DFT results

LaMgGe₂ (I4₁/amd) by r²SCAN -> real relative permittivity (n² − k²) at 633 nm 3.2, Im(ε) at 633 nm 22
Pt3Cu2 (P-3m1) by r²SCAN -> real relative permittivity (n² − k²) at 633 nm -14, Im(ε) at 633 nm 18
VMnRu₂ (Fm3̄m) by r²SCAN -> real relative permittivity (n² − k²) at 633 nm 14, Im(ε) at 633 nm 40
BaLaZn₄ (P6/mmm) by r²SCAN -> real relative permittivity (n² − k²) at 633 nm -7.0, Im(ε) at 633 nm 17
Sr2ScPt3As4 (P-4m2) by r²SCAN -> real relative permittivity (n² − k²) at 633 nm 6.1, Im(ε) at 633 nm 9.7
SrCaMg₂Sn₂ (P3̄m1) by r²SCAN -> real relative permittivity (n² − k²) at 633 nm 13, Im(ε) at 633 nm 26
In2SnBi3 (P21/m) by r²SCAN+rVV10 -> real relative permittivity (n² − k²) at 633 nm -35, Im(ε) at 633 nm 23
Ba₂NiRh (R3m) by r²SCAN+rVV10 -> real relative permittivity (n² − k²) at 633 nm 2.7, Im(ε) at 633 nm 12